Simulation summary

According to DFT (r2SCAN), a neutral Si self-interstitial in RhRu3Si4Y2 (space group P-4m2, No. 115) (30-site supercell) has a greatest distance moved by any host atom of 0.507 Å. According to DFT (r2SCAN), a neutral In self-interstitial in ordered In0.25Ga0.5Al0.25As (space group I-4, No. 82) (40-site supercell) has a greatest distance moved by any host atom of 1.485 Å.